{"compound": "monoclinic SbSi31O64", "space_group": "#5", "method": "r2SCAN meta-GGA", "unit cell volume [Å³]": 2794, "number of atoms in the cell": 192}
{"compound": "monoclinic strontium calcium vanadium oxide (SrCaV2O7)", "space_group": "#5", "method": "r2SCAN+D3(BJ)-ATM", "conventional cell volume (22 atoms) [Å³]": 336.8, "volume per atom [Å³]": 15.31}